DFT results

Q: What does DFT-HSE06 give for C$_{12}$H$_{16}$B$_{2}$Mg (P2$_{1}$/c)?
A: The calculated smallest direct band-gap energy E$_{g}$,dir is 4.15 eV and the calculated E$_{g}$ (with SOC) is 4.11 eV.

Q: What does DFT-HSE06 give for orthorhombic Na2CoS2 (Ibam)?
A: The calculated smallest direct band-gap energy E$_{g}$,dir is 3.46 eV.

Q: What does DFT-HSE06 give for Ag$_{2}$F$_{8}$PuSr (Pmmm)?
A: The calculated smallest direct band-gap energy E$_{g}$,dir is 2.33 eV.

Q: What does r2SCAN+rVV10 give for Cl$_{8}$NaPb$_{2}$Tl (P2/m)?
A: The calculated smallest direct band-gap energy E$_{g}$,dir is 1.80 eV and the calculated E$_{g}$ (with SOC) is 1.66 eV.

Task: estimate the r2SCAN+rVV10 result for Cl$_{3}$EuRb (Pnma).
Answer: calculated smallest direct band-gap energy E$_{g}$,dir 1.27 eV

Task: estimate the r2SCAN+rVV10 result for Mg3[BPO4(OH)3]2·6H2O (P-1).
Answer: calculated smallest direct band-gap energy E$_{g}$,dir 6.00 eV

Q: What does DFT-HSE06 give for InSb(P2O7)2 (Pna21)?
A: The calculated smallest direct band-gap energy E$_{g}$,dir is 5.32 eV, the calculated E$_{g}$ (with SOC) is 5.32 eV and the calculated lowest direct bandgap including spin-orbit interaction is 5.32 eV.

Q: What does GW (G0W0@HSE06) give for spinel cobalt ferrite?
A: The calculated smallest direct band-gap energy E$_{g}$,dir is 3.30 eV, the calculated E$_{g}$ (with SOC) is 2.40 eV, the VBM splitting between the two spin channels is 0.91 eV, the abs(E$_{CBM}$↑ − E$_{CBM}$↓) is 2.13 eV, the Z(VBM) is 0.75 and the quasiparticle weight at the conduction band minimum is 0.74.

Task: estimate the r2SCAN+U result for NiO$_{2}$Rb$_{2}$ (I4/mmm).
Answer: calculated smallest direct band-gap energy E$_{g}$,dir 2.74 eV

Q: What does DFT-HSE06 give for CrMnN$_{2}$ (I$\bar{4}$2d)?
A: The calculated smallest direct band-gap energy E$_{g}$,dir is 0.93 eV.

Task: estimate the DFT-HSE06 result for monoclinic SrAgCdF6 (C2).
Answer: calculated smallest direct band-gap energy E$_{g}$,dir 2.90 eV

Q: What does DFT-HSE06 give for C$_{2}$H$_{5}$N$_{5}$ (P2$_{1}$/c)?
A: The calculated smallest direct band-gap energy E$_{g}$,dir is 5.36 eV and the calculated E$_{g}$ (with SOC) is 5.22 eV.

Q: What does DFT-HSE06 give for AcBrClF (R3m)?
A: The calculated smallest direct band-gap energy E$_{g}$,dir is 5.92 eV, the calculated E$_{g}$ (with SOC) is 5.61 eV and the calculated lowest direct bandgap including spin-orbit interaction is 5.81 eV.

Task: estimate the DFT-HSE06 result for FMgMnP (P4/nmm).
Answer: calculated smallest direct band-gap energy E$_{g}$,dir 1.73 eV

Task: estimate the r2SCAN+rVV10 result for Br$_{6}$Fr$_{2}$LiYb (Fm$\bar{3}$m).
Answer: calculated smallest direct band-gap energy E$_{g}$,dir 0.28 eV and calculated E$_{g}$ (with SOC) 0.19 eV

Task: estimate the DFT-HSE06 result for Be$_{3}$Te$_{4}$Zn (I$\bar{4}$2m).
Answer: calculated smallest direct band-gap energy E$_{g}$,dir 2.72 eV